First-principles data

When Lu2NBr2 (P-3m1) is calculated with r²SCAN+rVV10, the total magnetic moment is 0.00 μB per formula unit.
We ran r²SCAN on FeCo2Pd3 (P4/mmm) and found that its total magnetic moment is 7.6 μB per formula unit.
We ran r²SCAN+rVV10 on BaNdAgTe3 (Cmcm) (remark: 4f moments left out) and found that its total magnetic moment is 0.00 μB per formula unit.
When Ca2O(SO4) (P21/c) is calculated with r²SCANh, the total magnetic moment is 0.00 μB per formula unit.
We ran HSE06 on MnIr3 (Cmcm) and found that its total magnetic moment is 0.00 μB per formula unit.
When Mg3MnO4 (I4/mmm) is calculated with r²SCAN+U, the total magnetic moment is 0.00 μB per formula unit.
When MgCrV(PO4)2F2 (P-1) is calculated with r²SCAN+U, the total magnetic moment is 0.00 μB per formula unit.
We ran PBEsol on MnCo2 (Fd-3m) and found that its total magnetic moment is 6.62 μB per formula unit.
We ran r²SCAN on MgHfAs2 (P3m1) and found that its total magnetic moment is 0.00 μB per formula unit.
When Sc2Ag3Ge3 (Imma) is calculated with r²SCAN, the total magnetic moment is 0.00 μB per formula unit.
When Cd2Pb2As3P (C2) is calculated with r²SCAN+rVV10, the total magnetic moment is 0.00 μB per formula unit.
We ran PBEsol on IrRh5Ni3 (P31m) (remark: another spin order may be lower) and found that its total magnetic moment is 1.57 μB per formula unit.
When HfIrCoIn (F-43m) is calculated with TASK (remark: other calculations of this phase find no net moment), the total magnetic moment is 1.07 μB per formula unit.
We ran r²SCAN on LiBi2PdO6 (R3) and found that its total magnetic moment is 0.00 μB per formula unit.
When IrRh2Ni5 (I4/mmm) is calculated with r²SCAN, the total magnetic moment is 6.22 μB per formula unit.
When NaAgAs2S4 (C2) is calculated with r²SCAN, the total magnetic moment is 0.00 μB per formula unit.
We ran r²SCAN on Bi2GeTeO8 (P-1) and found that its total magnetic moment is 0.00 μB per formula unit.
We ran WC on Rh4Co2In2BC (I4/mmm) (remark: another spin order may be lower) and found that its total magnetic moment is 1.01 μB per formula unit.
We ran r²SCAN on MnPt3Cu (Cmcm) (remark: not the ground state) and found that its total magnetic moment is 4.5 μB per formula unit.
We ran r²SCAN on BaMg2Si2O7 (C2/c) and found that its total magnetic moment is 0.00 μB per formula unit.
We ran r²SCAN on MgTi3Ni4 (R-3m) and found that its total magnetic moment is 0.00 μB per formula unit.
When TlS (Fm-3m) is calculated with r²SCAN, the total magnetic moment is 0.00 μB per formula unit.
When Mn2FeB2 (P4/mbm) is calculated with r²SCAN, the total magnetic moment is 6.6 μB per formula unit.
When D019 Ti3Al is calculated with r²SCAN+rVV10, the total magnetic moment is 0.00 μB per formula unit.
When Li2SnVBr6 (R3) is calculated with r²SCAN+U+rVV10, the total magnetic moment is 0.00 μB per formula unit.
We ran r²SCAN+U on Ca4MnO5 (R-3m) and found that its total magnetic moment is 0.00 μB per formula unit.
When Heusler MnCo2Si (Fm-3m) is calculated with v2-sregTM, the total magnetic moment is 5.00 μB per formula unit.
We ran r²SCAN on CrNi2Pd (P4/mmm) and found that its total magnetic moment is 2.28 μB per formula unit.
When Mn3HgS2Te2 (P3m1) is calculated with PBEsol+SOC (remark: not the ground state), the total magnetic moment is 14.84 μB per formula unit.
We ran r²SCAN on tetragonal SrTiO3 and found that its total magnetic moment is 0.00 μB per formula unit.
When Zr2PtGa3 (Fmmm) is calculated with r²SCAN, the total magnetic moment is 0.19 μB per formula unit.
When FeVF6 (R-3) is calculated with r²SCAN+U, the total magnetic moment is 3.00 μB per formula unit.